DFT results

At the PET-OMat-S (machine-learned potential) level, NiCu₄ [#139] shows a unit cell volume (10 atoms) of 115.3 Å³ and a volume per atom of 11.53 Å³.
According to AM05, IrPdO₂ [#166] has a unit cell volume (hexagonal axes, 12 atoms) of 148.9 Å³.
According to r²SCAN, Heusler Au2ZrIn [Fm-3m] has a unit cell volume (16 atoms) of 310.2 Å³.
At the rev-vdW-DF2 level, GeSb2S2Te2 [R3m] shows a unit cell volume (hexagonal axes, 21 atoms) of 553.6 Å³.
According to r²SCAN, ZnHfO₃ [#161] has a unit cell volume (hexagonal axes, 30 atoms) of 346.2 Å³ and a volume per atom of 11.54 Å³.
According to LAK, face-centered cubic platinum has a unit cell volume of 64.16 Å³ and a number of atoms in the cell of 4.
At the SevenNet-l3i5 (machine-learned potential) level, InGa₂SbAs₂ [#156] shows a unit cell volume of 165.7 Å³ and a number of atoms in the cell of 6.
According to MACE-MPA-0 (machine-learned potential), Ge₂CO₆ [#21] has a unit cell volume (Z = 2) of 240.9 Å³.
At the PET-MAD-S 1.6 (machine-learned potential) level, Mo₂Co₂NiSi₄ [#156] shows a unit cell volume (9 atoms) of 122.4 Å³.
At the r²SCAN level, NaRhCl₆ [#148] shows a unit cell volume (hexagonal axes, 24 atoms) of 557.3 Å³ and a volume per atom of 23.22 Å³.
According to r²SCAN+rVV10, Tl₂GeSe₃ [#2] has a unit cell volume of 348.0 Å³ and a number of formula units Z of 2.
According to r²SCAN, Ti₃CN₂ [#65] has a unit cell volume (24 atoms) of 233.3 Å³ and a volume per atom of 9.720 Å³.
According to EAM (force field), NiAu [#129] has a unit cell volume (Z = 2) of 56.13 Å³.
According to r²SCAN+rVV10, NaBiTe₂ [#15] has a unit cell volume (Z = 4) of 521.9 Å³.
At the r²SCAN level, ScAg₂InS₄ [#10] shows a unit cell volume of 185.5 Å³, a number of atoms in the cell of 8 and a volume per atom of 23.19 Å³.
At the r²SCAN level, Rb4MoS4 [P-43m] shows a unit cell volume of 297.5 Å³, a number of formula units Z of 1 and a volume per atom of 33.06 Å³.